First-principles data

Crystal & Space group & Method & Unit cell volume (48 atoms) [Å³] \\
\hline
ordered Ge$_{0.5}$Si$_{0.5}$O$_2$ & C222$_1$, no. 20 & GGA-PBEsol & 742.5 \\